First-principles data

Q: What does r2SCAN+rVV10 give for MgSb [Pnma, no. 62]?
A: The density of states at the Fermi energy including spin-orbit interaction is 0.20 per eV per atom.